At the DFT-r2SCAN level, Ba₂Mg₄In₃Ga (P-4m2, No. 115) shows an energy above hull of 67 meV/atom, a cohesive energy of 2.44 eV/atom, a states at Fermi level of 0.57 per eV per atom, an unenhanced Sommerfeld coefficient of 13.4 mJ/(mol K²) and a density of 4.49 g/cm³. At the r2SCAN+rVV10, harmonic, at constant volume level, Y₃Ag₄Ge₄ (Immm, No. 71) shows a harmonic heat capacity at 298 K by r2SCAN of 264 J/(mol K). At the DFT-r2SCAN level, Sc₄MgPd₂Zn (R-3m, No. 166) shows an energy above hull of 45 meV/atom, a cohesive energy of 3.97 eV/atom, a states at Fermi level of 0.63 per eV per atom, an unenhanced Sommerfeld coefficient of 11.92 mJ/(mol K²) and a density of 5.27 g/cm³. According to PBEsol+DMFT, PdAu₄Sn (C2/m, No. 12) (+0.75% equibiaxial strain in (010)) has an electronic heat capacity coefficient γ of 4.446 mJ/(mol K²). According to r2SCAN, harmonic, CsBaBi₂Nb₃O₁₂ (R32, No. 155) has a ratio of the lowest phonon gap's upper edge to its lower (1 if there is no gap) by r2SCAN of 1.04, a zero-point energy by r2SCAN of 58.9 meV per atom and a vibrational entropy at 298 K by r2SCAN of 477 J/(mol K). According to DFT-r2SCAN, bulk Pd₂In has a volume change on forming from the elements of -11.7 %, a heat of formation of -166.8 kJ/mol, an energy above competing phases of -3.9 kJ/mol, a Young's modulus of 104 GPa, a bulk modulus of 146 GPa and a shear modulus of 38 GPa. According to DFT-r2SCAN, TmAuGe (P6₃mc, No. 186) (remark: 4f levels left out) has an energy above hull of 0.0 meV/atom, a states at Fermi level of 0.10 per eV per atom, an unenhanced Sommerfeld coefficient of 0.69 mJ/(mol K²), a density of 12.06 g/cm³ and a formation energy with spin-orbit coupling of -0.900 eV/atom. At the DFT-r2SCAN level, Ag₂ZrAl (Fm-3m, No. 225) shows an energy above hull of 110 meV/atom, a cohesive energy of 3.92 eV/atom, a states at Fermi level of 0.33 per eV per atom, an unenhanced Sommerfeld coefficient of 3.16 mJ/(mol K²) and a density of 7.72 g/cm³. At the PBEsol+DMFT level, ZrRuPdGa (I-4m2, No. 119) shows an electronic heat capacity coefficient γ of 2.904 mJ/(mol K²). According to r2SCAN+rVV10, BaYCuTe₃ (Cmcm, No. 63) has a vibrational entropy (50 K) of 48.0 J/(mol K), a vibrational entropy (100 K) of 119.4 J/(mol K), a vibrational entropy (200 K) of 212.4 J/(mol K), a vibrational entropy (298 K) of 270.0 J/(mol K), a vibrational entropy (600 K) of 373.8 J/(mol K) and a vibrational entropy (1000 K) of 450.0 J/(mol K). At the r2SCAN+rVV10 level, Ag8BiTe6 (R-3) shows an energy above hull of 39 meV/atom, a cohesive energy of 2.93 eV/atom, a states at Fermi level of 0.47 per eV per atom, an unenhanced Sommerfeld coefficient of 16.5 mJ/(mol K²), a density of 7.94 g/cm³ and a formation energy with spin-orbit coupling of -0.058 eV/atom. According to DFT-r2SCAN, Ho₂Cu₂In (P4/mbm, No. 127) has a heat capacity at constant pressure at 300 K of 126.5 J/(mol K), a specific heat at 300 K of 0.221 J/(g K) and an electrons part of heat capacity of 2.5 J/(mol K). According to PBEsol+DMFT, TiHfZr₂ (P4/mmm, No. 123) (fixed ScHfZr₂ cell) has an electronic heat capacity coefficient γ of 17.308 mJ/(mol K²). At the PBEsol+DMFT level, MgNi₂ (Fd-3m, No. 227) shows an electronic heat capacity coefficient γ of 10.623 mJ/(mol K²). At the DFT-r2SCAN level, Y6IrCu2 (Immm) shows an energy above hull of 53 meV/atom, a cohesive energy of 4.72 eV/atom, a states at Fermi level of 0.83 per eV per atom, an unenhanced Sommerfeld coefficient of 17.64 mJ/(mol K²), a density of 6.43 g/cm³ and a formation energy with spin-orbit coupling of -0.318 eV/atom. At the r2SCAN+rVV10 level, tantalum silicon oxide glass (Ta₀.₆₂Si₀.₃₈O₂.₃₁) (remark: a learned potential made the glass) shows a vibrational entropy at 300 K of 2.19 k_B per atom and a zero-point energy of 83.2 meV/atom. According to DFT-r2SCAN, Ni4Ge3Si (P21/m) has a vibrational entropy (50 K) of 13.6 J/(mol K), a vibrational entropy (100 K) of 60.8 J/(mol K), a vibrational entropy (200 K) of 157.6 J/(mol K), a vibrational entropy (298 K) of 227.2 J/(mol K), a vibrational entropy (600 K) of 360.0 J/(mol K) and a vibrational entropy (1000 K) of 460.8 J/(mol K).